Computed values

N on S's site in YPS (space group Pnma) (site 4c at 0.01 0.25 0.32, in the growth that favours it most) was studied in r2SCAN with HSE06 band edges (remark: further charges may be stable), where its formation energy for EF in the middle of the band gap equals 2.36 eV.
P_Se in AsBaSe3 (space group P21/c) (4e site, x = 0.36, y = 0.5, z = 0.27, in the growth limit that most favours the defect) was studied in r2SCAN+rVV10 with HSE06 band edges, where its formation energy for EF in the middle of the band gap equals 2.33 eV.
Ga_Al in AlGaO3 (space group R32) (optimal growth conditions for forming the defect) was studied in r2SCAN with HSE06 band edges, where its formation energy for EF in the middle of the band gap equals 0.16 eV.
Within r2SCAN+rVV10 with HSE06 band edges, V_Hg in Cd3HgTe4 (space group P-43m) (optimal growth conditions for forming the defect) (remark: further charges may be stable) is found to have a formation energy for EF in the middle of the band gap of 1.23 eV.
Within r2SCAN+rVV10 with HSE06 band edges, V_Se in HgMg3Se4 (space group Pmn21) (Wyck. 2a, frac. coords. 0 0.18 0.37, most defect-favoring growth limit) (remark: further charges may be stable) is found to have a formation energy for EF in the middle of the band gap of 2.25 eV.
Nb_Sn in 4H-S2Sn (optimal growth conditions for forming the defect) was studied in r2SCAN+rVV10 with HSE06 band edges, where its formation energy for EF in the middle of the band gap equals 0.77 eV.
Within r2SCAN with HSE06 band edges, F on O's site in Sr2MgWO6 (space group I4/m) (site 8h at 0.22 0.29 0, in the growth that favours it most) (remark: further charges may be stable) is found to have a formation energy for EF in the middle of the band gap of -0.56 eV.
Within r2SCAN with HSE06 band edges, Ga vacancy in Ga3AlP4 (space group P-43m) (in the growth that favours it most) is found to have a formation energy for EF in the middle of the band gap of 3.23 eV.
Mg on Ac's site in Cs2Ac2ZrSe6 (space group C2/m) (in the growth that favours it most) was studied in r2SCAN+rVV10 with HSE06 band edges, where its formation energy for EF in the middle of the band gap equals 0.68 eV.
V_F in AlBBaF2O3 (space group P-62c) (optimal growth conditions for forming the defect) was studied in r2SCAN with HSE06 band edges (remark: further charges may be stable), where its formation energy for EF in the middle of the band gap equals -0.06 eV.
Within r2SCAN with HSE06 band edges, S_F in cubic perovskite F3KMg (optimal growth conditions for forming the defect) (remark: further charges may be stable) is found to have a formation energy for EF in the middle of the band gap of 3.32 eV.
Within r2SCAN with HSE06 band edges, Li_In in AsInLi4O6 (space group C2) (optimal growth conditions for forming the defect) is found to have a formation energy for EF in the middle of the band gap of 0.00 eV.
Within r2SCAN with HSE06 band edges, V_K in CsHoK2O8P2 (space group P-3m1) (optimal growth conditions for forming the defect) (remark: further charges may be stable) is found to have a formation energy for EF in the middle of the band gap of -0.72 eV.
Interstitial O in SrSnO3 (space group Cmcm) (in the growth that favours it most) was studied in r2SCAN with HSE06 band edges (remark: further charges may be stable), where its formation energy for EF in the middle of the band gap equals 2.98 eV.
Within r2SCAN with HSE06 band edges, Li_i in Sc2Se3 (space group C2/m) (optimal growth conditions for forming the defect) is found to have a formation energy for EF in the middle of the band gap of -0.73 eV.
V_Sb in SbSe2 (space group C2/m) (most favourable growth environment for this defect, position 4i, (x, y, z) = (0.12, 0, 0.42)) was studied in r2SCAN+rVV10 with HSE06 band edges, where its formation energy for EF in the middle of the band gap equals -0.02 eV.
Ga on Zn's site in defect chalcopyrite ZnGa2Se4 (space group I-4) (in the growth that favours it most) was studied in r2SCAN with HSE06 band edges, where its formation energy for EF in the middle of the band gap equals -0.08 eV.
Se on As's site in B6As (space group R-3m) (in the growth that favours it most) was studied in r2SCAN with HSE06 band edges (remark: further charges may be stable), where its formation energy for EF in the middle of the band gap equals 0.23 eV.
Within r2SCAN with HSE06 band edges, O on P's site in KSi2P3 (space group C2/c) (site 8f at 0.17 0.06 0.94, in the growth that favours it most) is found to have a formation energy for EF in the middle of the band gap of 1.19 eV.
Within r2SCAN+rVV10 with HSE06 band edges, N on Se's site in Janus SnSeS (space group P3m1) (in the growth that favours it most) is found to have a formation energy for EF in the middle of the band gap of 3.10 eV.
F_Te in CdHgTe2 (space group P3m1) (Wyck. 1a, frac. coords. 0 0 0.37, most defect-favoring growth limit) was studied in r2SCAN+rVV10 with HSE06 band edges (remark: further charges may be stable), where its formation energy for EF in the middle of the band gap equals 1.23 eV.
Within r2SCAN with HSE06 band edges, H_i in Hf3O12SnSr4 (space group P-1) (optimal growth conditions for forming the defect) is found to have a formation energy for EF in the middle of the band gap of 1.27 eV.
Al_Ga in Ga3Os (space group P42/mnm) (Wyckoff site 8j, x = 0.35, y = 0.35, z = 0.27, optimal growth conditions for forming the defect) was studied in r2SCAN with HSE06 band edges, where its formation energy for EF in the middle of the band gap equals 0.07 eV.
Within r2SCAN with HSE06 band edges, O vacancy in MgSiO3 (space group Pbca) (site 8c at 0.17 0.2 0.72, in the growth that favours it most) (remark: further charges may be stable) is found to have a formation energy for EF in the middle of the band gap of 1.42 eV.
Te_i in chalcopyrite AlCuTe2 (optimal growth conditions for forming the defect) was studied in r2SCAN+rVV10 with HSE06 band edges, where its formation energy for EF in the middle of the band gap equals 2.69 eV.
Ho_Y in N3ScY2 (space group P-3m1) (optimal growth conditions for forming the defect) was studied in r2SCAN with HSE06 band edges, where its formation energy for EF in the middle of the band gap equals 0.05 eV.
Cr_Ge in BeGeN2 (space group Pna21) (in equilibrium with the host's decomposition products) was studied in r2SCAN with HSE06 band edges, where its formation energy for EF in the middle of the band gap equals 1.13 eV.
Within r2SCAN+rVV10 with HSE06 band edges, P_i in P3ScSr3 (space group P21/c) (optimal growth conditions for forming the defect) (remark: further charges may be stable) is found to have a formation energy for EF in the middle of the band gap of 1.85 eV.
Within r2SCAN with HSE06 band edges, V_Zn in SZn (space group P3m1) (1b position, (x, y, z) = (1/3, 2/3, 0.13), growth chemical potentials giving the defect its lowest E_form) is found to have a formation energy for EF in the middle of the band gap of 1.10 eV.
Within r2SCAN with HSE06 band edges, interstitial Ag in HfO2 (space group Pca21) (in the growth that favours it most) (remark: further charges may be stable) is found to have a formation energy for EF in the middle of the band gap of 6.09 eV.
Within r2SCAN+rVV10 with HSE06 band edges, Sb on Sn's site in chalcopyrite CdSnP2 (space group I-42d) (in the growth that favours it most) is found to have a formation energy for EF in the middle of the band gap of 0.87 eV.
N_O in maricite-type AgMgO4V (8d (0.11, 0.55, 0.68), μi fixed by the compound's decomposition products) was studied in r2SCAN with HSE06 band edges, where its formation energy for EF in the middle of the band gap equals 4.32 eV.